* thiospinel Ni2CoS4 [#227]: r²SCAN unit cell volume (Z = 8) 858.5 Å³
* CaAu10Sn [#47]: r²SCAN cell volume V 247.8 Å³, number of formula units Z 1
* lead metastannate (PbSnO3) [#87]: MACE-MPA-0 (machine-learned potential) volume of the unit cell (Z = 8) 711.9 Å³
* Rb3K2CuAsP [R3m]: PET-MAD-S 1.6 (machine-learned potential) volume of the unit cell (hexagonal axes) 757.8 Å³, number of formula units Z 3, volume per atom 31.57 Å³
* AlB3N4 [#44]: rVV10 conventional cell volume 164.8 Å³, number of atoms in the cell 16, volume per atom 10.30 Å³
* CsTiOSe [#25]: PBEsol unit cell volume 104.6 Å³, number of atoms in the cell 4, volume per atom 26.15 Å³
* TiPt4Au4 [#8]: EAM (force field) cell volume V (18 atoms) 290.5 Å³
* La2RuPd [#225]: PBEsol conventional cell volume 359.4 Å³, number of formula units Z 4
* YAlCO [#166]: r²SCAN unit cell volume (hexagonal axes) 320.6 Å³, number of atoms in the cell 24
* CaCP2 [#166]: PET-MAD-S 1.6 (machine-learned potential) unit cell volume (hexagonal axes, Z = 3) 321.3 Å³, volume per atom 26.77 Å³
* YPd2Al [#194]: HSE06 cell volume V 150.1 Å³, number of formula units Z 2, volume per atom 18.77 Å³
* Al5N3As2 [#139]: r²SCAN conventional cell volume (Z = 2) 260.0 Å³
* Bi2SSe2 [#166]: r2SCAN+D4 unit cell volume (hexagonal axes, 15 atoms) 423.7 Å³, volume per atom 28.24 Å³
* Cu2GeS2Se [#44]: HISS cell volume V 233.7 Å³, number of formula units Z 2
* ScCu2NiB [#123]: HSE06 unit-cell volume 62.99 Å³, number of atoms in the cell 5
* YTiCl6 [#225]: LDA cell volume V 950.7 Å³, number of atoms in the cell 32, volume per atom 29.71 Å³
* MgTaO2 [#12]: r²SCAN unit-cell volume (8 atoms) 79.79 Å³
* NaCuFe2Se4 [P21]: r²SCAN unit cell volume 375.5 Å³, number of formula units Z 2, volume per atom 23.47 Å³
* La2Bi [#139]: r2SCAN+rVV10 unit cell volume (Z = 4) 406.3 Å³
* Sn4Se3S [#8]: CHGNet 0.3.0 (machine-learned potential) unit-cell volume 523.2 Å³, number of atoms in the cell 16
* Mg2AlO4 [#139]: MACE-MPA-0 (machine-learned potential) unit-cell volume 143.3 Å³, number of formula units Z 2
* Cs2SrV4O12 [#123]: SevenNet-0 (machine-learned potential) unit-cell volume 371.7 Å³, number of formula units Z 1, volume per atom 19.57 Å³
* Al2GeSe [#122]: SevenNet-0 (machine-learned potential) unit cell volume 380.8 Å³, number of formula units Z 4
* Ca3FeO6 [R-3]: r²SCAN unit cell volume (hexagonal axes, 60 atoms) 789.6 Å³